- CaB2O4 [Cccm]: PBEsol cell volume (28 atoms) 266.9 Å³
- geikielite (MgTiO3): r2SCAN cell volume V (hexagonal axes) 306.8 Å³, number of atoms in the cell 30, volume per atom 10.23 Å³
- Ag2BiPO6 [R3]: SevenNet-l3i5 (machine-learned potential) volume of the unit cell (hexagonal axes, 30 atoms) 400.0 Å³, volume per atom 13.33 Å³
- HgZn2S2Te [P3m1]: Stillinger-Weber (force field) unit cell volume (Z = 1) 147.1 Å³
- Sr3ZrHf2O9 [Cmmm]: LDA unit cell volume 406.7 Å³, number of formula units Z 2
- CoV [Pm-3m]: LAK unit-cell volume (Z = 1) 25.52 Å³
- Ge4SSe3 [Pmm2]: rev-vdW-DF2 unit cell volume 178.4 Å³, number of formula units Z 1
- Ir2TaAl [I4/mmm]: r2SCAN unit-cell volume (Z = 2) 119.8 Å³